Calculated properties

* monoclinic RbGeClF<sub>2</sub> (P2<sub>1</sub>/m, monoclinic): r²SCAN+rVV10 crystal density 3.39 g/cm³, formation energy with respect to competing phases 66 meV/atom, crystal binding energy relative to isolated atoms 3.88 eV/atom
* trigonal MgS (P3m1, trigonal): r2SCAN crystal density 2.49 g/cm³, formation energy with respect to competing phases 78 meV/atom, crystal binding energy relative to isolated atoms 3.93 eV/atom; vs observed: MgS (Fm-3m): density 2.68 g/cm³ (pycnometry), cohesive energy 185 kcal/mol (six-coordinate structure)
* orthorhombic ScMn<sub>2</sub>B<sub>4</sub> (Immm, orthorhombic): r2SCAN crystal density 5.12 g/cm³, formation energy with respect to competing phases 64 meV/atom, crystal binding energy relative to isolated atoms 5.63 eV/atom, density of states at the Fermi level 0.28 per eV per atom
* rocksalt LaS, under biaxial strain of +2% in the (001) plane: PBEsol crystal density 5.601 g/cm³, ⟨d<sub>NN</sub>⟩ 2.891 Å, shortest S nearest-neighbour distance 2.891 Å, maximum distance from S to its first-shell neighbors 2.961 Å, ε<sub>zz</sub> (z normal to the (001) plane) -0.416 %; vs observed: unstrained LaS (cubic, Fm-3m): density 5.75 g/cm³
* CsNaAg2F5 (P4/mmm): r2SCAN crystal density 5.29 g/cm³, formation energy with respect to competing phases 44 meV/atom, crystal binding energy relative to isolated atoms 3.35 eV/atom, density of states at the Fermi level 0.25 per eV per atom
* orthorhombic UO<sub>3</sub> (Cmcm, orthorhombic): r²SCAN+rVV10 crystal density 8.30 g/cm³, formation energy with respect to competing phases 101 meV/atom, crystal binding energy relative to isolated atoms 6.78 eV/atom; vs observed: UO3 (α, hexagonal, P-3m1): density 8.3 g/cm³
* Mg2PtSi (P63/mmc): r²SCAN+rVV10 crystal density 6.76 g/cm³, formation energy with respect to competing phases -19 meV/atom, crystal binding energy relative to isolated atoms 4.28 eV/atom, density of states at the Fermi level 0.20 per eV per atom
* CoGeO3 (C2/c): r²SCAN+U crystal density 5.38 g/cm³, formation energy with respect to competing phases 12 meV/atom